Simulation summary

1. monoclinic FeS<sub>12</sub>Ti<sub>6</sub> (space group C2/m): r²SCAN mean Bader charge (Fe) 1.10 e, mean Bader charge (Ti) 1.81 e, mean Bader charge (S) -1.00 e
2. orthorhombic Mo<sub>4</sub>Ti<sub>3</sub>V (space group Immm): r²SCAN mean Bader charge (Ti) 0.97 e, mean Bader charge (V) 0.38 e, mean Bader charge (Mo) -0.82 e
3. monoclinic C<sub>9</sub>H<sub>11</sub>MnN<sub>9</sub>O<sub>2</sub> (space group C2/c): r2SCAN+rVV10 mean Bader charge (Mn) 1.52 e, mean Bader charge (C) 0.26 e, mean Bader charge (O) -0.76 e, mean Bader charge (N) -0.48 e, mean Bader charge (H) 0.17 e
4. tetragonal Co<sub>2</sub>ErSi<sub>2</sub> (space group I4/mmm): r²SCAN mean Bader charge (Er) 1.65 e, mean Bader charge (Co) -0.66 e, mean Bader charge (Si) -0.16 e
5. orthorhombic Ag<sub>4</sub>Al<sub>4</sub>Sc<sub>3</sub> (space group Immm): r²SCAN mean Bader charge (Sc) 1.49 e, mean Bader charge (Ag) -1.38 e, mean Bader charge (Al) 0.26 e
6. TlCuFeBr$_{5}$ (space group C2/c, no. 15): r2SCAN+U+rVV10 mean Bader charge (Tl) 0.72 e, mean Bader charge (Cu) 0.81 e, mean Bader charge (Fe) 1.24 e, mean Bader charge (Br) -0.55 e
7. CaLa3Pt8 (space group R3m): r²SCAN mean Bader charge (Ca) 1.39 e, mean Bader charge (La) 1.55 e, mean Bader charge (Pt) -0.75 e
8. orthorhombic Hf<sub>4</sub>InSc (space group Cmmm): r²SCAN mean Bader charge (Sc) 1.33 e, mean Bader charge (Hf) 0.15 e, mean Bader charge (In) -1.70 e
9. SrGa2AlGe (space group Imm2): r²SCAN mean Bader charge (Sr) 1.38 e, mean Bader charge (Ga) -0.53 e, mean Bader charge (Al) 1.06 e, mean Bader charge (Ge) -1.39 e
10. monoclinic Ba<sub>3</sub>In<sub>2</sub>Si<sub>4</sub> (space group C2/m): r²SCAN mean Bader charge (Ba) 1.20 e, mean Bader charge (In) 0.10 e, mean Bader charge (Si) -0.95 e
11. orthorhombic AgHf<sub>2</sub>Sc (space group Pmma): r²SCAN mean Bader charge (Sc) 1.42 e, mean Bader charge (Hf) -0.02 e, mean Bader charge (Ag) -1.37 e
12. triclinic C<sub>14</sub>H<sub>21</sub>NO<sub>4</sub> (space group P-1): r2SCAN+rVV10 mean Bader charge (C) 0.26 e, mean Bader charge (H) 0.05 e, mean Bader charge (O) -1.02 e, mean Bader charge (N) -0.57 e
13. tetragonal C<sub>2</sub>Eu (space group I4/mmm): r²SCAN mean Bader charge (Eu) 1.66 e, mean Bader charge (C) -0.83 e
14. buetschliite-type K<sub>2</sub>MnO<sub>6</sub>Se<sub>2</sub>: r2SCAN+U mean Bader charge (K) 0.87 e, mean Bader charge (Mn) 1.57 e, mean Bader charge (Se) 1.97 e, mean Bader charge (O) -1.21 e
15. orthorhombic AlCo<sub>5</sub> (space group Cmmm): r²SCAN mean Bader charge (Co) -0.38 e, mean Bader charge (Al) 1.88 e
16. tetragonal GdRhSi<sub>3</sub> (space group I4mm): r²SCAN mean Bader charge (Gd) 1.61 e, mean Bader charge (Rh) -1.69 e, mean Bader charge (Si) 0.03 e
17. C26H20Eu2N4O18 (space group P-1): r2SCAN+rVV10 mean Bader charge (N) -0.72 e, mean Bader charge (H) 0.24 e, mean Bader charge (Eu) 2.22 e, mean Bader charge (C) 0.55 e, mean Bader charge (O) -1.14 e
18. tetragonal InLa<sub>2</sub>Rh<sub>4</sub>Sb<sub>3</sub> (space group P-4m2): r²SCAN mean Bader charge (La) 1.60 e, mean Bader charge (Rh) -0.86 e, mean Bader charge (In) 0.36 e, mean Bader charge (Sb) -0.04 e
19. CaLaZnAl (space group F-43m): r²SCAN mean Bader charge (Ca) 1.31 e, mean Bader charge (La) 1.12 e, mean Bader charge (Zn) -0.98 e, mean Bader charge (Al) -1.46 e
20. tetragonal FePt<sub>5</sub>Sb (space group P4/mmm): r²SCAN mean Bader charge (Fe) 1.08 e, mean Bader charge (Pt) -0.40 e, mean Bader charge (Sb) 0.90 e
21. monoclinic Cl<sub>6</sub>NaNpTl<sub>2</sub> (space group C2/m): r2SCAN+U mean Bader charge (Na) 0.89 e, mean Bader charge (Tl) 0.79 e, mean Bader charge (Np) 2.10 e, mean Bader charge (Cl) -0.76 e
22. NiRh2Zn3 (space group P-3m1): r²SCAN mean Bader charge (Ni) -0.10 e, mean Bader charge (Rh) -0.55 e, mean Bader charge (Zn) 0.40 e
23. cubic AgCu<sub>4</sub>Tb (space group F-43m): r²SCAN mean Bader charge (Tb) 1.54 e, mean Bader charge (Cu) -0.28 e, mean Bader charge (Ag) -0.40 e
24. Li3GaGeO5 (space group Pna21): r²SCAN mean Bader charge (Li) 0.90 e, mean Bader charge (Ga) 1.92 e, mean Bader charge (Ge) 2.42 e, mean Bader charge (O) -1.41 e